Simulation summary

Crystal & Space group & Method & Result \\
\hline
NiCu3Ag2 & No. 164 & LDA & cell volume 76.04 Å³; number of atoms in the cell 6; volume per atom 12.67 Å³ \\
PdIn & No. 191 & CHGNet 0.3.0 (machine-learned potential) & cell volume 126.4 Å³; number of formula units Z 3 \\
CsCl-type VMn & - & PBEsol & cell volume (Z = 1) 22.84 Å³ \\
LiAuI4 & No. 14 & r2SCAN+rVV10 & cell volume (Z = 2) 398.5 Å³ \\